Simulation summary

Compound & Symmetry & Theory & Maximum magnitude of the atomic-sphere moment μ(Ce) [Bohr magnetons] \\
\hline
CeIrSb & Pnma & HSE06 & 0.97 \\